Be₂Pt₃Th in P6/mmm, neutral missing platinum atom (v_Pt), Pt-rich limit; PBEsol; E_f 2.89 eV
Pd₃Sr₃Si in P1̄, neutral missing silicon atom (v_Si), 28-atom simulation cell, with respect to the elemental phases; r2SCAN+D3(BJ)-ATM; E_f 2.01 eV
Ga₂In₃N₅ in Imm2, neutral missing indium atom (v_In) (site 2 of 2), 30-atom simulation cell, with respect to the elemental phases; SevenNet-l3i5 (machine-learned potential); E_f 5.98 eV
Mo₂ZnO₄ in Fd3̄m, neutral missing oxygen atom (v_O), O-rich limit; r2SCAN+U; E_f 4.97 eV
FeV₃Ti₂ in R3̄m, neutral missing titanium atom (Va_Ti), 24-atom simulation cell, with respect to the elemental phases; r2SCAN; E_f 4.91 eV
In3Ga3As4Sb2 in Pm, neutral Ga-on-Sb antisite (next to 1 Ga and 3 In), 24-atom cell, from the pure elements; r2SCAN+D4 (remark: doubtful: it includes the strain energy of another functional's geometry); E_f 1.06 eV
BiIn2GaS6 in P21/m, neutral S vacancy, S-rich; r2SCAN+rVV10; E_f 2.08 eV
Ca₃STe₂ in P3̄m1, neutral lithium interstitial (Liᵢ), 24-atom simulation cell, with respect to the elemental phases; HSE06 (remark: doubtful: it includes the strain energy of another functional's geometry); E_f 0.96 eV
Sr2MgIn7 in P-4m2, neutral Sr-on-Mg antisite, 40-atom cell, from the pure elements; r2SCAN; E_f 0.46 eV
SrPd2P4 in Fddd, neutral Sr vacancy, Sr-rich; r2SCAN; E_f 3.86 eV
Ba₄Sb₂Te in Cc, neutral missing tellurium atom (v_Te), Te-rich limit; r2SCAN+rVV10; E_f 4.67 eV
In₂Mg₇ in P3̄1m, neutral oxygen interstitial (Oᵢ), 27-atom cell, In-rich growth conditions; WC (remark: doubtful: it includes the strain energy of another functional's geometry); E_f -4.64 eV
B11 AgTi in P4/nmm, neutral missing silver atom (v_Ag), Ag-rich limit; r2SCAN; E_f 1.18 eV
Ga₃In₂ScN₆ in Cm, neutral indium-on-gallium antisite (In_Ga) (site 1 of 3), 36-atom simulation cell, with respect to the elemental phases; PET-OMat-S (machine-learned potential); E_f 1.11 eV
Pd₂MgLa₂ in P4/mbm, neutral missing palladium atom (v_Pd), Pd-rich limit; r2SCAN; E_f 1.75 eV
Bi3SbSTe5 in Cm, neutral Bi-on-Te antisite (site 2 of 5), 30-atom cell, from the pure elements; SevenNet-l3i5+D3(BJ) (machine-learned potential); E_f 0.83 eV
In₅Sc₃ in Cmmm, neutral scandium-on-indium antisite (Sc_In) (site 3 of 3), 32-atom cell, Sc-rich growth conditions; PBEsol; E_f -0.29 eV
L12 Ir₃Zr, neutral missing zirconium atom (v_Zr), Zr-rich limit; r2SCAN; E_f 6.46 eV
Bi₂AuCa in P4/nmm, neutral missing gold atom (v_Au), 32-atom simulation cell, with respect to the elemental phases; PBEsol; E_f 0.42 eV
MoBaSbO₆ in P312, neutral barium interstitial (Baᵢ), 27-atom simulation cell, with respect to the elemental phases; r2SCAN (remark: doubtful: the cell, or its vacuum, may be too small for this result); E_f 1.84 eV
Al₂InP₃ in P3m1, neutral missing aluminum atom (v_Al) (site 2 of 4), 48-atom simulation cell, with respect to the elemental phases; r2SCAN; E_f 5.16 eV
In2Ga3PAs4 in Cm, neutral Ga vacancy (next to 2 As and 2 P), 30-atom cell, from the pure elements; SevenNet-0+D3(BJ) (machine-learned potential); E_f 2.16 eV
Ti2NbB4 in Immm, neutral B vacancy (3-fold site), 35-atom cell, from the pure elements; PBEsol; E_f 3.00 eV
RhNbP in Pnma, neutral missing niobium atom (v_Nb), 24-atom simulation cell, with respect to the elemental phases; r2SCAN; E_f 1.36 eV
Sn₃InCuAu in P3m1, neutral missing gold atom (v_Au) (next to 1 Au, 1 In and 6 Sn), 36-atom simulation cell, with respect to the elemental phases; r2SCAN; E_f 0.68 eV
Ti2MoC2Si in P3m1, neutral Si vacancy (12-fold site), 48-atom cell, from the pure elements; r2SCAN+rVV10; E_f 2.02 eV
Al₃In₂N₅ in C2, neutral missing nitrogen atom (v_N) (next to 2 Al and 2 In), 30-atom simulation cell, with respect to the elemental phases; r2SCAN; E_f 3.78 eV
InAu₆Cr in P4/mmm, neutral chromium-on-indium antisite (Cr_In), 32-atom simulation cell, with respect to the elemental phases; r2SCAN+rVV10 (remark: not the ground state); E_f 0.30 eV
Zr4V2C3N3 in P3m1, neutral C vacancy (site 2 of 3), 36-atom cell, from the pure elements; r2SCAN (remark: doubtful); E_f 1.50 eV
In₂Pt₂Sr₃ in Pbcm, neutral missing platinum atom (v_Pt), Pt-rich limit; r2SCAN; E_f 2.14 eV
CeSiO4 in I41/amd, neutral Si vacancy, Si-rich; r2SCAN; E_f 12.07 eV
Bi₂AsTe in R3̄m, neutral arsenic-on-bismuth antisite (As_Bi), 32-atom simulation cell, with respect to the elemental phases; PET-OMat-S (machine-learned potential); E_f 0.42 eV